Computed values

DFT-r2SCAN predicts that Gd2B4O9 [P-1] has a conventional cell volume (30 atoms) of 283.8 Å³. WC gives HFeO2 [Pmn21] a conventional cell volume of 54.58 Å³ and a number of formula units Z of 2. DFT-PBE predicts that SnSb [P6_3/mmc] has a conventional cell volume (Z = 2) of 120.0 Å³. DFT-r2SCAN gives SnGaPt [F-43m] a conventional cell volume of 239.9 Å³ and a number of formula units Z of 4. DFT-r2SCAN gives BaPd3Sb2 [C2/m] a conventional cell volume (24 atoms) of 565.9 Å³. DFT-PBEsol predicts that Ru2Ag [P6_3/mmc] has a conventional cell volume (6 atoms) of 87.20 Å³ and a volume per atom of 14.53 Å³. r2SCAN+rVV10 predicts that InTiS2 [R-3m] has a conventional cell volume (hexagonal axes) of 250.9 Å³ and a number of atoms in the cell of 12. DFT-r2SCAN gives ZrNbFe2As2 [Pmn21] a conventional cell volume of 173.0 Å³, a number of formula units Z of 2 and a volume per atom of 14.41 Å³.